Calculated properties

| formula | space group | method | volume [Å³/atom] |
|---|---|---|---|
| Li-Mn-Os compound LiMnOs₃ | P3̄m1, No. 164 | r2SCAN | 14.4 |
| CaZrB₂O₆ | R3̄, No. 148 | HSE06 | 11.4 |